{"formula": "C9H10BrNO", "sg": "Cc, No. 9", "xc": "r2SCAN+rVV10", "electron DOS mass mde [m_0]": 4.2, "Nc at 300 K [cm⁻³]": 2.2e+20, "E_CB2 − E_CB1 [eV]": 0.27, "hole effective mass mh* [m_0]": 6.5, "valence-band density-of-states effective mass [m_0]": 14, "VB effective density of states at 300 K [cm⁻³]": 1.4e+21}
{"formula": "C6H6CdINO3", "sg": "P-1", "xc": "r2SCAN+rVV10", "electron DOS mass mde [m_0]": 7.0, "Nc at 300 K [cm⁻³]": 4.7e+20, "E_CB2 − E_CB1 [eV]": 0.10, "hole effective mass mh* [m_0]": 9.6, "valence-band density-of-states effective mass [m_0]": 11, "VB effective density of states at 300 K [cm⁻³]": 8.6e+20}
{"formula": "ThK2P2", "sg": "P-3m1, No. 164", "xc": "r2SCAN+rVV10", "electron DOS mass mde [m_0]": 3.3, "Nc at 300 K [cm⁻³]": 1.5e+20, "E_CB2 − E_CB1 [eV]": 0.81, "hole effective mass mh* [m_0]": 1.5, "valence-band density-of-states effective mass [m_0]": 8.0, "VB effective density of states at 300 K [cm⁻³]": 5.7e+20}
{"formula": "NaRbTe5", "sg": "Cm, No. 8", "xc": "r2SCAN+rVV10", "electron DOS mass mde [m_0]": 0.60, "Nc at 300 K [cm⁻³]": 1.2e+19, "E_CB2 − E_CB1 [eV]": 0.75, "hole effective mass mh* [m_0]": 0.33, "valence-band density-of-states effective mass [m_0]": 0.40, "VB effective density of states at 300 K [cm⁻³]": 6.3e+18}
{"formula": "Sr2H4F13P", "sg": "P4122, No. 91", "xc": "r2SCAN meta-GGA", "electron DOS mass mde [m_0]": 0.60, "Nc at 300 K [cm⁻³]": 1.2e+19, "E_CB2 − E_CB1 [eV]": 0.25, "hole effective mass mh* [m_0]": 22, "valence-band density-of-states effective mass [m_0]": 16, "VB effective density of states at 300 K [cm⁻³]": 1.5e+21}
{"formula": "CaBr2·H2O", "sg": "Pnma", "xc": "r2SCAN+rVV10", "electron DOS mass mde [m_0]": 0.82, "Nc at 300 K [cm⁻³]": 1.9e+19, "E_CB2 − E_CB1 [eV]": 0.06, "hole effective mass mh* [m_0]": 2.0, "valence-band density-of-states effective mass [m_0]": 2.9, "VB effective density of states at 300 K [cm⁻³]": 1.2e+20}
{"formula": "AlCd2NaSe4", "sg": "I-42m, No. 121", "xc": "r2SCAN+rVV10", "electron DOS mass mde [m_0]": 0.17, "Nc at 300 K [cm⁻³]": 1.8e+18, "E_CB2 − E_CB1 [eV]": 1.64, "hole effective mass mh* [m_0]": 0.86, "valence-band density-of-states effective mass [m_0]": 1.7, "VB effective density of states at 300 K [cm⁻³]": 5.5e+19}
{"formula": "Pb3O4", "sg": "P42/mbc", "xc": "r2SCAN meta-GGA", "electron DOS mass mde [m_0]": 0.40, "Nc at 300 K [cm⁻³]": 6.4e+18, "E_CB2 − E_CB1 [eV]": 0.97, "hole effective mass mh* [m_0]": 1.7, "valence-band density-of-states effective mass [m_0]": 3.2, "VB effective density of states at 300 K [cm⁻³]": 1.4e+20}
{"formula": "InSbTe3", "sg": "R3m, No. 160", "xc": "r2SCAN+rVV10", "electron DOS mass mde [m_0]": 0.79, "Nc at 300 K [cm⁻³]": 1.8e+19, "E_CB2 − E_CB1 [eV]": 1.75, "hole effective mass mh* [m_0]": 0.39, "valence-band density-of-states effective mass [m_0]": 1.3, "VB effective density of states at 300 K [cm⁻³]": 3.6e+19}
{"formula": "X1-Er2SiO5", "xc": "r2SCAN meta-GGA", "electron DOS mass mde [m_0]": 0.57, "Nc at 300 K [cm⁻³]": 1.1e+19, "E_CB2 − E_CB1 [eV]": 0.37}
{"formula": "HfCu2Fr2Se4", "sg": "C222, No. 21", "xc": "r2SCAN+rVV10", "electron DOS mass mde [m_0]": 0.57, "Nc at 300 K [cm⁻³]": 1.1e+19, "E_CB2 − E_CB1 [eV]": 0.50, "hole effective mass mh* [m_0]": 3.3, "valence-band density-of-states effective mass [m_0]": 5.6, "VB effective density of states at 300 K [cm⁻³]": 3.3e+20}
{"formula": "UMg3Y2N6", "sg": "C2/m, No. 12", "xc": "r2SCAN meta-GGA", "electron DOS mass mde [m_0]": 6.0, "Nc at 300 K [cm⁻³]": 3.6e+20, "E_CB2 − E_CB1 [eV]": 0.63, "hole effective mass mh* [m_0]": 1.4, "valence-band density-of-states effective mass [m_0]": 2.5, "VB effective density of states at 300 K [cm⁻³]": 9.9e+19}
{"formula": "MnSc2CrO6", "sg": "P21/c", "xc": "r2SCAN+U", "electron DOS mass mde [m_0]": 4.3, "Nc at 300 K [cm⁻³]": 2.2e+20, "energy separation to the next conduction band of the same spin [eV]": 1.37, "hole effective mass mh* [m_0]": 4.1, "valence-band density-of-states effective mass [m_0]": 4.8, "VB effective density of states at 300 K [cm⁻³]": 2.6e+20}
{"formula": "CrMnAgCl6", "sg": "P-31c, No. 163", "xc": "r2SCAN+U", "electron DOS mass mde [m_0]": 6.0, "Nc at 300 K [cm⁻³]": 3.7e+20, "energy separation to the next conduction band of the same spin [eV]": 0.00, "energy separation to the opposite-spin conduction band minimum [eV]": 1.23, "hole effective mass mh* [m_0]": 1.9, "valence-band density-of-states effective mass [m_0]": 2.0}
{"formula": "Hg3Te2I2", "sg": "C2/c", "xc": "r2SCAN+rVV10", "electron DOS mass mde [m_0]": 0.51, "Nc at 300 K [cm⁻³]": 9.2e+18, "E_CB2 − E_CB1 [eV]": 0.01, "hole effective mass mh* [m_0]": 2.5, "valence-band density-of-states effective mass [m_0]": 6.5, "VB effective density of states at 300 K [cm⁻³]": 4.2e+20}
{"formula": "C13H11BrO2S", "sg": "P-1, No. 2", "xc": "r2SCAN+rVV10", "electron DOS mass mde [m_0]": 7.4, "Nc at 300 K [cm⁻³]": 5e+20, "E_CB2 − E_CB1 [eV]": 0.17, "hole effective mass mh* [m_0]": 28, "valence-band density-of-states effective mass [m_0]": 12, "VB effective density of states at 300 K [cm⁻³]": 1e+21}
{"formula": "FrNiCoF6", "sg": "Imma", "xc": "r2SCAN+U", "electron DOS mass mde [m_0]": 8.2, "Nc at 300 K [cm⁻³]": 5.9e+20, "energy separation to the next conduction band of the same spin [eV]": 0.08, "energy separation to the opposite-spin conduction band minimum [eV]": 3.66, "hole effective mass mh* [m_0]": 2.5, "valence-band density-of-states effective mass [m_0]": 1.8}
{"formula": "VKRb2H6", "sg": "Fm-3m, No. 225", "xc": "r2SCAN meta-GGA", "electron DOS mass mde [m_0]": 12, "Nc at 300 K [cm⁻³]": 1e+21, "energy separation to the next conduction band of the same spin [eV]": 1.72, "energy separation to the opposite-spin conduction band minimum [eV]": 0.84, "valence-band density-of-states effective mass [m_0]": 33, "VB effective density of states at 300 K [cm⁻³]": 4.8e+21}
{"formula": "Na3Ce3PaS8", "sg": "R-3m", "xc": "r2SCAN+rVV10", "electron DOS mass mde [m_0]": 2.1, "Nc at 300 K [cm⁻³]": 7.5e+19, "energy separation to the next conduction band of the same spin [eV]": 0.02, "energy separation to the opposite-spin conduction band minimum [eV]": 0.23, "hole effective mass mh* [m_0]": 27, "valence-band density-of-states effective mass [m_0]": 7.6}
{"formula": "MgY2S4", "sg": "Cmc21, No. 36", "xc": "r2SCAN meta-GGA", "electron DOS mass mde [m_0]": 0.56, "Nc at 300 K [cm⁻³]": 1e+19, "E_CB2 − E_CB1 [eV]": 0.34, "hole effective mass mh* [m_0]": 0.86, "valence-band density-of-states effective mass [m_0]": 1.5, "VB effective density of states at 300 K [cm⁻³]": 4.6e+19}
{"formula": "AlZnIrHf", "sg": "F-43m, No. 216", "xc": "r2SCAN meta-GGA", "electron DOS mass mde [m_0]": 2.1, "Nc at 300 K [cm⁻³]": 7.4e+19, "E_CB2 − E_CB1 [eV]": 1.37, "hole effective mass mh* [m_0]": 0.61, "valence-band density-of-states effective mass [m_0]": 3.7, "VB effective density of states at 300 K [cm⁻³]": 1.8e+20}
{"formula": "ordered Cs0.8Rb0.2Br", "sg": "Immm, No. 71", "xc": "r2SCAN+rVV10", "electron DOS mass mde [m_0]": 0.38, "Nc at 300 K [cm⁻³]": 5.9e+18, "E_CB2 − E_CB1 [eV]": 0.65, "hole effective mass mh* [m_0]": 5.0, "valence-band density-of-states effective mass [m_0]": 14, "VB effective density of states at 300 K [cm⁻³]": 1.3e+21}
{"formula": "V2PaGaO8", "sg": "Cmmm, No. 65", "xc": "r2SCAN meta-GGA", "electron DOS mass mde [m_0]": 12, "Nc at 300 K [cm⁻³]": 9.8e+20, "energy separation to the next conduction band of the same spin [eV]": 0.14, "hole effective mass mh* [m_0]": 9.8, "valence-band density-of-states effective mass [m_0]": 19, "VB effective density of states at 300 K [cm⁻³]": 2e+21}
{"formula": "C16H13NO3", "sg": "P-1, No. 2", "xc": "r2SCAN+rVV10", "electron DOS mass mde [m_0]": 6.0, "Nc at 300 K [cm⁻³]": 3.7e+20, "E_CB2 − E_CB1 [eV]": 0.23, "hole effective mass mh* [m_0]": 4.8, "valence-band density-of-states effective mass [m_0]": 4.0, "VB effective density of states at 300 K [cm⁻³]": 2e+20}